Simulation summary

[PBEsol+DMFT] Rh₂Al₂Ge (P3̄m1, trigonal): Sommerfeld parameter γ = 4.735 mJ/(mol K²)
[PBEsol+DMFT] Ta3Mo3Sb2 (R32): Sommerfeld parameter γ = 10.632 mJ/(mol K²)
[PBEsol+DMFT] anti-NiAs-type NbN: Sommerfeld parameter γ = 1.052 mJ/(mol K²); vs lab value: NbN (phase not stated): Sommerfeld coefficient 2.6 mJ/(mol K²) (low-temperature specific heat)
[PBEsol+DMFT] VAs₄ (C2/c, monoclinic): Sommerfeld parameter γ = 11.375 mJ/(mol K²)
[PBEsol+DMFT] SrNi₂P₂ (I4/mmm, tetragonal), +2.4% (110) biaxial strain: Sommerfeld parameter γ = 8.330 mJ/(mol K²)
[PBEsol+DMFT] Zr2PdAuGa2 (P-3m1), P-3m1 order with 25% unlike pairs: Sommerfeld parameter γ = 8.154 mJ/(mol K²)
[PBEsol+DMFT] Co₂Au₃In₂Bi (Pmm2, orthorhombic), at a pressure of 4 GPa: Sommerfeld parameter γ = 54.024 mJ/(mol K²)
[PBEsol+DMFT] IrCo₄Pt(101̄0) surface (P3̄m1, trigonal), 4.5 Å thick layer: Sommerfeld parameter γ = 151.56 mJ/(mol K²)
[PBEsol+DMFT] Rh₃Pt (I4/mmm, tetragonal): Sommerfeld parameter γ = 16.388 mJ/(mol K²)
[PBEsol+DMFT] Ta2Nb2Ru (I4/mmm): Sommerfeld parameter γ = 7.875 mJ/(mol K²)
[PBEsol+DMFT] D019 Ti3Ga (P63/mmc): Sommerfeld parameter γ = 9.244 mJ/(mol K²)
[PBEsol+DMFT] Y₂CoIr₂Rh (C2/m, monoclinic): Sommerfeld parameter γ = 12.612 mJ/(mol K²)
[PBEsol+DMFT] La₂Ir₂ZnPd (C2/m, monoclinic): Sommerfeld parameter γ = 5.070 mJ/(mol K²)
[PBEsol+DMFT] ZrNiAs (P6₃/mmc, hexagonal): Sommerfeld parameter γ = 6.051 mJ/(mol K²)
[PBEsol+DMFT] CoNiV₂Sb₄ (P3̄1m, trigonal): Sommerfeld parameter γ = 28.944 mJ/(mol K²)
[PBEsol+DMFT] ZrTiN (C2/m): Sommerfeld parameter γ = 7.539 mJ/(mol K²)
[PBEsol+DMFT] Sc₂FeCo₃ (R3̄m, rhombohedral), -1.6% (0001) biaxial strain: Sommerfeld parameter γ = 41.532 mJ/(mol K²)
[PBEsol+DMFT] CoNb (Pm3̄m, cubic), in the unit cell of CoV: Sommerfeld parameter γ = 11.464 mJ/(mol K²)
[PBEsol+DMFT] Nb3C2 (P4/mbm), on the lattice of Nb3B2: Sommerfeld parameter γ = 5.550 mJ/(mol K²)
[PBEsol+DMFT] Ta₂CrRu₃ (R3̄m, rhombohedral): Sommerfeld parameter γ = 14.646 mJ/(mol K²)
[PBEsol+DMFT] Ca₂RhPt₃ (R3̄m, rhombohedral): Sommerfeld parameter γ = 5.016 mJ/(mol K²)
[PBEsol+DMFT] MgRhSi₂(010) surface (Cmcm, orthorhombic), 4.5 Å thick layer: Sommerfeld parameter γ = 8.544 mJ/(mol K²)
[PBEsol+DMFT] Ti₂FeIr (P4/mmm, tetragonal): Sommerfeld parameter γ = 17.340 mJ/(mol K²)
[PBEsol+DMFT] VP₂ (C2/m, monoclinic), uniaxially strained by -1.6% along [001]: Sommerfeld parameter γ = 0.915 mJ/(mol K²)